Computed values

CaSn5 (P6/mmm); DFT-r2SCAN; energy above the convex hull 123 meV per atom; atomisation energy per atom 3.22 eV/atom; N(E_F) 0.44 per eV per atom; bare electronic specific heat coefficient γ 6.18 mJ/(mol K²); ρ 6.43 g/cm3; formation energy with SOC -0.150 eV/atom
AcPaPt2Ge2 (P-3m1); DFT-r2SCAN; energy above the convex hull 0.0 meV per atom; atomisation energy per atom 5.91 eV/atom; N(E_F) 0.13 per eV per atom; bare electronic specific heat coefficient γ 1.86 mJ/(mol K²); ρ 12.36 g/cm3; formation energy with SOC -1.079 eV/atom
La3Mg4Ni4 (Immm); DFT-r2SCAN; energy above the convex hull 53 meV per atom; atomisation energy per atom 3.56 eV/atom; N(E_F) 0.56 per eV per atom; bare electronic specific heat coefficient γ 14.6 mJ/(mol K²); ρ 5.38 g/cm3
CaCu9Cd2 (P4/mbm); DFT-r2SCAN; energy above the convex hull 17 meV per atom; atomisation energy per atom 3.35 eV/atom; N(E_F) 0.37 per eV per atom; bare electronic specific heat coefficient γ 10.3 mJ/(mol K²); ρ 8.02 g/cm3
GdMgNi4 (F-43m); DFT-r2SCAN; energy above the convex hull 0.0 meV per atom; atomisation energy per atom 4.37 eV/atom; N(E_F) 0.51 per eV per atom; bare electronic specific heat coefficient γ 7.26 mJ/(mol K²); ρ 8.19 g/cm3
RhPt2Au (R-3m); DFT-r2SCAN; energy above the convex hull 48 meV per atom; atomisation energy per atom 5.03 eV/atom; N(E_F) 0.96 per eV per atom; bare electronic specific heat coefficient γ 9.04 mJ/(mol K²); ρ 18.39 g/cm3; formation energy with SOC 0.023 eV/atom
TiNbSe4 (P2/m); r²SCAN+rVV10; energy above the convex hull 37 meV per atom; atomisation energy per atom 4.87 eV/atom; N(E_F) 0.41 per eV per atom; bare electronic specific heat coefficient γ 5.82 mJ/(mol K²); ρ 5.58 g/cm3
Ca2Rh5Ga2Sn (P4/mbm); DFT-r2SCAN; energy above the convex hull 0.0 meV per atom; atomisation energy per atom 4.70 eV/atom; N(E_F) 0.31 per eV per atom; bare electronic specific heat coefficient γ 7.2 mJ/(mol K²); ρ 8.31 g/cm3; formation energy with SOC -0.664 eV/atom
Y2Co3Ga5 (Ibam); DFT-r2SCAN; energy above the convex hull 44 meV per atom; atomisation energy per atom 4.12 eV/atom; N(E_F) 0.37 per eV per atom; bare electronic specific heat coefficient γ 8.6 mJ/(mol K²); ρ 7.18 g/cm3
MnFePt4Ga2 (P4/mmm); DFT-r2SCAN; energy above the convex hull 47 meV per atom; atomisation energy per atom 5.12 eV/atom; N(E_F) 0.42 per eV per atom; bare electronic specific heat coefficient γ 7.92 mJ/(mol K²); ρ 14.81 g/cm3; formation energy with SOC -0.562 eV/atom
BaSrF2 (R-3m); DFT-r2SCAN; energy above the convex hull 79 meV per atom; atomisation energy per atom 4.50 eV/atom; N(E_F) 0.21 per eV per atom; bare electronic specific heat coefficient γ 2.00 mJ/(mol K²); ρ 3.84 g/cm3
LaAu2Ga3 (P6/mmm); DFT-r2SCAN; energy above the convex hull 104 meV per atom; atomisation energy per atom 3.78 eV/atom; N(E_F) 0.30 per eV per atom; bare electronic specific heat coefficient γ 4.26 mJ/(mol K²); ρ 10.36 g/cm3; formation energy with SOC -0.577 eV/atom
Cr3Al (Pm-3n); DFT-r2SCAN; energy above the convex hull 141 meV per atom; atomisation energy per atom 3.51 eV/atom; N(E_F) 0.37 per eV per atom; bare electronic specific heat coefficient γ 3.44 mJ/(mol K²); ρ 5.23 g/cm3
Ta2Al (I4_1/amd); DFT-r2SCAN; energy above the convex hull 81 meV per atom; atomisation energy per atom 6.72 eV/atom; N(E_F) 0.32 per eV per atom; bare electronic specific heat coefficient γ 2.22 mJ/(mol K²); ρ 12.57 g/cm3; formation energy with SOC -0.226 eV/atom; vs measured: Ta2Al (P42/mnm): density 12.774 g/cm³ (X-ray), formation enthalpy -34.2 kJ/mol, or -0.118 eV/atom (298 K, Knudsen effusion mass spectrometry)
La2HfRh4Ge3 (P-4m2); DFT-r2SCAN; energy above the convex hull 16 meV per atom; atomisation energy per atom 5.73 eV/atom; N(E_F) 0.44 per eV per atom; bare electronic specific heat coefficient γ 10.3 mJ/(mol K²); ρ 9.39 g/cm3; formation energy with SOC -0.963 eV/atom
La3Mg3Pd2In (P-62m); DFT-r2SCAN; energy above the convex hull 53 meV per atom; atomisation energy per atom 3.63 eV/atom; N(E_F) 0.56 per eV per atom; bare electronic specific heat coefficient γ 11.88 mJ/(mol K²); ρ 5.98 g/cm3
Hf9Mo4Ni (P6_3/mmc); DFT-r2SCAN; energy above the convex hull 0.0 meV per atom; atomisation energy per atom 6.21 eV/atom; N(E_F) 0.86 per eV per atom; bare electronic specific heat coefficient γ 28.4 mJ/(mol K²); ρ 12.43 g/cm3; formation energy with SOC -0.187 eV/atom
Ba3Ca2Au3 (Cmcm); DFT-r2SCAN; energy above the convex hull 34 meV per atom; atomisation energy per atom 3.20 eV/atom; N(E_F) 0.83 per eV per atom; bare electronic specific heat coefficient γ 15.68 mJ/(mol K²); ρ 6.43 g/cm3; formation energy with SOC -0.636 eV/atom
Ca3Ag(CO3)4 (C2); DFT-r2SCAN; energy above the convex hull 43 meV per atom; atomisation energy per atom 5.70 eV/atom; N(E_F) 0.15 per eV per atom; bare electronic specific heat coefficient γ 7.0 mJ/(mol K²); ρ 3.08 g/cm3
La8CoSn2 (C2/m); DFT-r2SCAN; energy above the convex hull 42 meV per atom; atomisation energy per atom 4.27 eV/atom; N(E_F) 0.80 per eV per atom; bare electronic specific heat coefficient γ 20.9 mJ/(mol K²); ρ 6.85 g/cm3; formation energy with SOC -0.390 eV/atom
Ca2Ni3PtSn4 (P-4m2); DFT-r2SCAN; energy above the convex hull 69 meV per atom; atomisation energy per atom 4.17 eV/atom; N(E_F) 0.49 per eV per atom; bare electronic specific heat coefficient γ 11.5 mJ/(mol K²); ρ 7.59 g/cm3; formation energy with SOC -0.481 eV/atom
La4SnCBi (Cmcm); DFT-r2SCAN; energy above the convex hull 46 meV per atom; atomisation energy per atom 4.89 eV/atom; N(E_F) 0.51 per eV per atom; bare electronic specific heat coefficient γ 8.47 mJ/(mol K²); ρ 6.68 g/cm3; formation energy with SOC -0.761 eV/atom
MgMn3Ru3As4 (P-6m2); DFT-r2SCAN; energy above the convex hull 59 meV per atom; atomisation energy per atom 4.19 eV/atom; N(E_F) 0.32 per eV per atom; bare electronic specific heat coefficient γ 8.4 mJ/(mol K²); ρ 7.79 g/cm3
LaRhAu (Pmma); DFT-r2SCAN; energy above the convex hull 87 meV per atom; atomisation energy per atom 4.99 eV/atom; N(E_F) 0.58 per eV per atom; bare electronic specific heat coefficient γ 4.14 mJ/(mol K²); ρ 10.31 g/cm3; formation energy with SOC -0.726 eV/atom
Heusler Ru2CrSn; DFT-r2SCAN; energy above the convex hull 0.0 meV per atom; atomisation energy per atom 4.98 eV/atom; N(E_F) 0.04 per eV per atom; bare electronic specific heat coefficient γ 0.36 mJ/(mol K²); ρ 10.44 g/cm3; formation energy with SOC -0.141 eV/atom
CaC (C2/m); r²SCAN+rVV10; energy above the convex hull 130 meV per atom; atomisation energy per atom 5.08 eV/atom; N(E_F) 0.49 per eV per atom; bare electronic specific heat coefficient γ 2.30 mJ/(mol K²); ρ 1.95 g/cm3
Co5Al (Cmmm); DFT-r2SCAN; energy above the convex hull 73 meV per atom; atomisation energy per atom 4.64 eV/atom; N(E_F) 0.60 per eV per atom; bare electronic specific heat coefficient γ 8.46 mJ/(mol K²); ρ 7.92 g/cm3
MoNi2Ir (Pnma); DFT-r2SCAN; energy above the convex hull 0.0 meV per atom; atomisation energy per atom 5.69 eV/atom; N(E_F) 0.69 per eV per atom; bare electronic specific heat coefficient γ 6.56 mJ/(mol K²); ρ 13.36 g/cm3; formation energy with SOC -0.177 eV/atom
AgTe (C2/m); r²SCAN+rVV10; energy above the convex hull 107 meV per atom; atomisation energy per atom 2.79 eV/atom; N(E_F) 0.32 per eV per atom; bare electronic specific heat coefficient γ 1.48 mJ/(mol K²); ρ 7.71 g/cm3; formation energy with SOC 0.049 eV/atom; vs measured: AgTe (empressite, Pnma): density 7.51 g/cm³ (298 K)
Ni3SnSe4 (C2); DFT-r2SCAN; energy above the convex hull 112 meV per atom; atomisation energy per atom 3.68 eV/atom; N(E_F) 0.34 per eV per atom; bare electronic specific heat coefficient γ 6.40 mJ/(mol K²); ρ 5.94 g/cm3; formation energy with SOC -0.260 eV/atom
NbRh5Si (P4/mmm); DFT-r2SCAN; energy above the convex hull 33 meV per atom; atomisation energy per atom 6.09 eV/atom; N(E_F) 0.57 per eV per atom; bare electronic specific heat coefficient γ 9.38 mJ/(mol K²); ρ 10.42 g/cm3
IrCu5Zn6 (Cmmm); DFT-r2SCAN; energy above the convex hull 33 meV per atom; atomisation energy per atom 3.08 eV/atom; N(E_F) 0.32 per eV per atom; bare electronic specific heat coefficient γ 8.9 mJ/(mol K²); ρ 9.83 g/cm3; formation energy with SOC -0.128 eV/atom